First-principles data

Ag2CdGeTe3Se (#8), Cr atom occupying a Ge lattice site (CrGe), optimal growth conditions for forming the defect by r2SCAN+rVV10 with HSE06 band edges (remark: further charges may be stable) -> formation energy with Fermi level at valence band top (charge +1) 1.84 eV, formation energy with Fermi level at valence band top (charge 0) 1.53 eV, formation energy with Fermi level at valence band top (charge -1) 2.11 eV, formation energy with Fermi level at valence band top (charge -2) 3.22 eV
Y3CuTe2 (#12) by r2SCAN+rVV10 -> interband ε2 (3 eV) 8.4, interband ε2 (5 eV) 9.1
Hf(CN2)2 (hafnium carbodiimide) (#60), free holes by r2SCAN with spin–orbit coupling -> Seebeck coefficient at 300 K (doping 1e+18 per cm³) 566 μV/K, Seebeck coefficient at 300 K (doping 1e+19 per cm³) 370 μV/K, Seebeck coefficient at 300 K (doping 1e+20 per cm³) 186 μV/K, Seebeck coefficient at 300 K (doping 1e+21 per cm³) 67 μV/K
In10GaSn4 (#87) by r2SCAN meta-GGA -> colour CIELAB (L*) 85, colour CIELAB (a*) 3, colour CIELAB (b*) -8, colour CIELAB (C*) 8
La3Ag4Au4 (#71) by r2SCAN meta-GGA -> electrons per atom (filled shells, Au 5d) 9.6, band centre from the Fermi level (filled shells, Au 5d) -4.80 eV
Y4AlSe3 (Cmmm) by r2SCAN+rVV10 -> colour CIELAB (L*) 68, colour CIELAB (a*) 3, colour CIELAB (b*) 5, colour CIELAB (C*) 6
SrSn4Se8 (#166) by r2SCAN+rVV10 -> nearest neighbours (Sn–Se) 2.75 Å, nearest neighbours (Sr–Se) 3.08 Å
BaInSn (#44) by r2SCAN meta-GGA -> states at the Fermi level per eV per atom of its element (Ba 5d) 0.11, states at the Fermi level per eV per atom of its element (In 5s) 0.049, states at the Fermi level per eV per atom of its element (In 5p) 0.068, states at the Fermi level per eV per atom of its element (Sn 5s) 0.031, states at the Fermi level per eV per atom of its element (Sn 5p) 0.093
TaRhP (Pnma) by r2SCAN meta-GGA -> field gradient Vzz (P) 1.27 ×10²¹ V/m², field gradient's asymmetry (P) 0.43
TiMnPtIn (#216) by r2SCAN meta-GGA (remark: doubtful) -> formation energy -0.5 eV/atom
hexagonal Er (0001)/rhombohedral PrAlO3 (0001) interface by r2SCAN+rVV10 with HSE06 band edges (remark: this method failed a lab check: a barrier's change between two metals on one substrate; 4f levels left out) -> electron barrier 1.15 eV, hole barrier 4.30 eV
In2Ti5N3(01-18) (#166) by r2SCAN meta-GGA -> work function 3.4 eV